Calculated properties

Formula	Space group	Theory	Result
BaAu2Ge	I-4m2	DFT (r2SCAN)	interband imaginary permittivity ε″ at 3 eV 14; interband imaginary permittivity ε″ at 5 eV 4.5
Pd2ZrGe	Cmcm	DFT (r2SCAN)	interband imaginary permittivity ε″ at 0.5 eV 34; interband imaginary permittivity ε″ at 0.75 eV 23; interband imaginary permittivity ε″ at 1 eV 18; interband imaginary permittivity ε″ at 1.25 eV 26; interband imaginary permittivity ε″ at 1.5 eV 26; interband imaginary permittivity ε″ at 2 eV 22
orthorhombic calcium gold germanide (Ca₆Au₅Ge)	Cmmm	DFT (r2SCAN)	interband imaginary permittivity ε″ at 3 eV 5.5; interband imaginary permittivity ε″ at 5 eV 4.9
monoclinic intermetallic ScTi₂Pd₈	C2/m	DFT (r2SCAN)	interband imaginary permittivity ε″ at 0.5 eV 66; interband imaginary permittivity ε″ at 0.75 eV 48; interband imaginary permittivity ε″ at 1 eV 36; interband imaginary permittivity ε″ at 1.25 eV 29; interband imaginary permittivity ε″ at 1.5 eV 27; interband imaginary permittivity ε″ at 2 eV 26
Zr4GeC3	P63/mmc	DFT (r2SCAN)	interband imaginary permittivity ε″ at 0.5 eV 21; interband imaginary permittivity ε″ at 0.75 eV 23; interband imaginary permittivity ε″ at 1 eV 24; interband imaginary permittivity ε″ at 1.25 eV 24; interband imaginary permittivity ε″ at 1.5 eV 23; interband imaginary permittivity ε″ at 2 eV 18
hexagonal intermetallic MoGaAl₄	P6₃22	DFT (r2SCAN)	interband imaginary permittivity ε″ at 3 eV 31; interband imaginary permittivity ε″ at 5 eV 16
orthorhombic strontium copper germanide (Sr₂CuGe₃)	Fmmm	DFT (r2SCAN)	interband imaginary permittivity ε″ at 3 eV 12; interband imaginary permittivity ε″ at 5 eV 7.2
orthorhombic intermetallic IrGa₂	Cmcm	DFT (r2SCAN)	interband imaginary permittivity ε″ at 3 eV 15; interband imaginary permittivity ε″ at 5 eV 13
orthorhombic intermetallic Ca₂NiSn₃	Fmmm	DFT (r2SCAN)	interband imaginary permittivity ε″ at 0.5 eV 39; interband imaginary permittivity ε″ at 0.75 eV 25; interband imaginary permittivity ε″ at 1 eV 11; interband imaginary permittivity ε″ at 1.25 eV 13; interband imaginary permittivity ε″ at 1.5 eV 15; interband imaginary permittivity ε″ at 2 eV 16
orthorhombic intermetallic Y₂RhIrZn	Imm2	DFT (r2SCAN)	interband imaginary permittivity ε″ at 3 eV 15; interband imaginary permittivity ε″ at 5 eV 6.7
hexagonal intermetallic Ti₆InGa	P6̄m2	DFT (r2SCAN)	interband imaginary permittivity ε″ at 0.5 eV 85; interband imaginary permittivity ε″ at 0.75 eV 63; interband imaginary permittivity ε″ at 1 eV 48; interband imaginary permittivity ε″ at 1.25 eV 32; interband imaginary permittivity ε″ at 1.5 eV 21; interband imaginary permittivity ε″ at 2 eV 23
rhombohedral intermetallic SrNi₂Rh	R3̄m	DFT (r2SCAN)	interband imaginary permittivity ε″ at 0.5 eV 31; interband imaginary permittivity ε″ at 0.75 eV 30; interband imaginary permittivity ε″ at 1 eV 57; interband imaginary permittivity ε″ at 1.25 eV 42; interband imaginary permittivity ε″ at 1.5 eV 24; interband imaginary permittivity ε″ at 2 eV 14
trigonal copper tantalum sulfide (CuTa₂S₄)	P3m1	r2SCAN+rVV10	interband imaginary permittivity ε″ at 0.5 eV 5.1; interband imaginary permittivity ε″ at 0.75 eV 0.01; interband imaginary permittivity ε″ at 1 eV 2.1; interband imaginary permittivity ε″ at 1.25 eV 4.7; interband imaginary permittivity ε″ at 1.5 eV 1.5; interband imaginary permittivity ε″ at 2 eV 4.1
tetragonal intermetallic La₂RhAu₃Ga₄	P4̄m2	DFT (r2SCAN)	interband imaginary permittivity ε″ at 3 eV 9.2; interband imaginary permittivity ε″ at 5 eV 7.0
cubic magnesium iridium silicide (Mg₃Ir₃Si₈)	F4̄3m	DFT (r2SCAN)	interband imaginary permittivity ε″ at 0.5 eV 37; interband imaginary permittivity ε″ at 0.75 eV 14; interband imaginary permittivity ε″ at 1 eV 7.6; interband imaginary permittivity ε″ at 1.25 eV 22; interband imaginary permittivity ε″ at 1.5 eV 20; interband imaginary permittivity ε″ at 2 eV 20
hexagonal intermetallic RuIr	P6̄m2	DFT (r2SCAN)	interband imaginary permittivity ε″ at 3 eV 30; interband imaginary permittivity ε″ at 5 eV 9.3